Calculated properties

compound  space group  method  result
WMnCoGa  I4/mmm  PBEsol  cell volume V (16 atoms) 196.7 Å³
Pd$_3$Al  Immm  r2SCAN-L  volume of the unit cell (8 atoms) 118.5 Å³
NbSnS$_2$Se$_2$  Cm  PBE+D3(BJ)  unit cell volume 269.8 Å³; number of atoms in the cell 12
ScInS$_3$  R-3  r2SCAN+rVV10  cell volume (hexagonal axes, Z = 6) 644.1 Å³
Si$_7$C  P3m1  GFN1-xTB (tight binding)  cell volume V (8 atoms) 154.4 Å³; volume per atom 19.30 Å³
Sc$_3$Ge  I-4  r2SCAN  unit-cell volume (32 atoms) 703.4 Å³
Tb5SnTe5  Cm  r2SCAN+rVV10  cell volume V (Z = 2) 699.2 Å³; volume per atom 31.78 Å³
Hf$_5$Ge$_4$  Pnma  OFR2  volume of the conventional unit cell (36 atoms) 658.8 Å³
Cs$_5$CuSb$_2$  R-3m  r2SCAN  conventional cell volume (hexagonal axes, 24 atoms) 1078 Å³
MnFeN$_2$  I-42d  PBEsol  cell volume 146.4 Å³; number of formula units Z 4
C12H16Cl2AuN4O2  P-1, No. 2  r2SCAN+D3(BJ)  unit cell volume 369.2 Å³; number of formula units Z 1
MnPd$_3$  Fm-3m  r2SCAN  unit cell volume 241.9 Å³; number of atoms in the cell 16